Ag3Mo2O8 [#64] by HSE -> max. abs. magnetic moment per Ag atom (within atomic spheres) 0.28 μB
La2TiZnAs2O2 [#115] by r²SCAN -> Drude plasma energy ħΩ_p 1.89 eV, rms electron group velocity at EF 2.34 ×10⁵ m/s, ρ·λ 33.6 ×10⁻¹⁶ Ω m², lowest Drude plasma frequency 0.43 eV, ωp,max 2.29 eV, resistivity–mean free path product along the best axis 22.9 ×10⁻¹⁶ Ω m²
HfRhNiZn [#119] by HSE -> frequency of the lowest Γ-point optical mode (negative values denote imaginary frequencies) 133.7 1/cm
CrMn2Ni9 [#123] by r²SCAN -> atomic volume 11.1 Å3/atom